Calculated properties

r2SCAN run on ZrPd6Si4 in P-6m2 finished: distance to the convex hull = 33 meV per atom, cohesive energy E_c = 5.17 eV atom⁻¹, D(E_F) = 0.47 per eV per atom, bare electronic specific heat coefficient γ = 12.2 mJ/(mol K²), mass per unit volume = 8.52 g/cm^3
r2SCAN run on Nb8In in I4/mmm finished: distance to the convex hull = 27 meV per atom, cohesive energy E_c = 5.99 eV atom⁻¹, D(E_F) = 0.98 per eV per atom, bare electronic specific heat coefficient γ = 20.88 mJ/(mol K²), mass per unit volume = 8.58 g/cm^3
PBEsol+DMFT run on Sc2Ti2CBi2 in I4/mmm finished: Sommerfeld coefficient γ = 10.892 mJ/(mol K²)
PBEsol run on LaYV2O8 in I-4m2 finished: linear CTE α_avg (300 K) = 3.646 ×10⁻⁶ K⁻¹, average Grüneisen parameter at 300 K = 0.601, C_P(T = 300 K) = 226.2 J/(mol K), standard entropy at 298.15 K = 245.3 J/(mol K)
PBEsol+DMFT run on Fe2WCSn in P4/mmm, -2% biaxial strain in the (001) plane finished: Sommerfeld coefficient γ = 86.90 mJ/(mol K²)
r2SCAN run on Ba2MgGa2P4 in C2/m finished: constant-volume heat capacity at 50 K = 68.4 J/(mol K), constant-volume heat capacity at 100 K = 135.9 J/(mol K), constant-volume heat capacity at 200 K = 191.7 J/(mol K), constant-volume heat capacity at 298 K = 207.9 J/(mol K), constant-volume heat capacity at 600 K = 220.5 J/(mol K), constant-volume heat capacity at 1000 K = 223.2 J/(mol K)
r2SCAN run on Zn2InGa2 in P4/mbm finished: distance to the convex hull = 134 meV per atom, cohesive energy E_c = 2.07 eV atom⁻¹, D(E_F) = 0.39 per eV per atom, bare electronic specific heat coefficient γ = 4.60 mJ/(mol K²), mass per unit volume = 6.94 g/cm^3
PBEsol+DMFT run on Ti3VAl2N2 in P-6m2 finished: Sommerfeld coefficient γ = 14.240 mJ/(mol K²)
r²SCAN+rVV10 run on Ba2RhAgN in P4/mmm finished: distance to the convex hull = 0.0 meV per atom, cohesive energy E_c = 4.17 eV atom⁻¹, D(E_F) = 0.39 per eV per atom, bare electronic specific heat coefficient γ = 4.65 mJ/(mol K²), mass per unit volume = 6.68 g/cm^3
r2SCAN run on PdAu2Bi in Pmmn finished: distance to the convex hull = 61 meV per atom, cohesive energy E_c = 3.40 eV atom⁻¹, D(E_F) = 0.30 per eV per atom, bare electronic specific heat coefficient γ = 2.80 mJ/(mol K²), mass per unit volume = 14.87 g/cm^3, spin-orbit-corrected formation energy per atom = -0.040 eV atom⁻¹
r2SCAN run on Nb8W in I4/mmm finished: distance to the convex hull = 6 meV per atom, cohesive energy E_c = 6.61 eV atom⁻¹, D(E_F) = 1.23 per eV per atom, bare electronic specific heat coefficient γ = 26.19 mJ/(mol K²), mass per unit volume = 9.63 g/cm^3, spin-orbit-corrected formation energy per atom = -0.003 eV atom⁻¹
r²SCAN+rVV10 run on orthorhombic CsPbBr3 in Pnma finished: constant-volume heat capacity at 50 K = 86.5 J/(mol K), constant-volume heat capacity at 100 K = 112.5 J/(mol K), constant-volume heat capacity at 200 K = 121.5 J/(mol K), constant-volume heat capacity at 298 K = 123.0 J/(mol K), constant-volume heat capacity at 600 K = 124.5 J/(mol K), constant-volume heat capacity at 1000 K = 124.5 J/(mol K)